| compound | space group | case | theory | Sommerfeld coefficient γ [mJ/(mol K²)] | observed |
|---|---|---|---|---|---|
| titanium nitride (TiN) | - | -1% biaxial strain parallel to (111) | PBEsol+DMFT | 2.260 | unstrained TiN (Fm-3m): Sommerfeld coefficient 2.5 mJ/(mol K²) (low-temperature specific heat) |
| RuCo3Ni | R3m, no. 160 | - | PBEsol+DMFT | 55.30 | - |
| VNi3Se4 | P-42m | -1% biaxial strain in the (001) plane | PBEsol+DMFT | 40.904 | - |
| SrPbCuO3 | C2/c, no. 15 | - | PBEsol+DMFT | 1.128 | - |
| Ti2VSSe5 | P3m1 | on the lattice of Hf2VSSe5 | PBEsol+DMFT | 65.574 | - |
| Mo6SnPt | Pm-3, no. 200 | - | PBEsol+DMFT | 9.704 | - |
| Ir3Co | Pm-3m, no. 221 | - | PBEsol+DMFT | 17.216 | - |
| Ir3Co4Pt | P4mm, no. 99 | (110)-oriented surface, 3.7 Å thick layer | PBEsol+DMFT | 188.64 | - |
| SrCaIr3Rh | R3m | - | PBEsol+DMFT | 15.480 | - |
| RuZnO4 | P2/c | - | PBEsol+DMFT | 11.952 | - |
| IrRhCo2 | I-4m2, no. 119 | (100)-oriented surface, 5.4 Å thick layer | PBEsol+DMFT | 46.68 | - |
| CrB-type YCo | - | - | PBEsol+DMFT | 6.360 | - |
| LaMgNi2Ga2 | P-3m1, no. 164 | - | PBEsol+DMFT | 9.870 | - |
| BaPdSe3 | P63/mmc, no. 194 | - | PBEsol+DMFT | 2.730 | - |
| Fe2AlB2 | Cmmm | +1.2% uniaxial strain along [100] | PBEsol+DMFT | 29.190 | - |
| CuGeOS | P4/nmm | - | PBEsol+DMFT | 3.612 | - |